DFT results

BiRu2O7 in I212121
functional: DFT (r2SCAN)
maximum magnetic moment on an individual atom: 1.12 μB
magnetization: 0.00 T
abs((N_↑ − N_↓)/(N_↑ + N_↓)) at EF: 0.00 %
energy of the lowest non-ferromagnetic order relative to the ferromagnetic state: -63 meV per magnetic atom

Ca2RhO5 in Pna2_1
functional: DFT (r2SCAN)
remark: the magnetic order is undecided
maximum magnetic moment on an individual atom: 1.15 μB
magnetization: 0.36 T
energy of the lowest non-ferromagnetic order relative to the ferromagnetic state: 1 meV per magnetic atom

YMoO3 in Pnma
functional: r2SCANh
maximum magnetic moment on an individual atom: 1.56 μB
magnetization: 0.00 T
energy of the lowest non-ferromagnetic order relative to the ferromagnetic state: -125 meV per magnetic atom

NiGeWO6 in P2/c
functional: r2SCAN+U
maximum magnetic moment on an individual atom: 1.70 μB
magnetization: 0.00 T
energy of the lowest non-ferromagnetic order relative to the ferromagnetic state: -8 meV per magnetic atom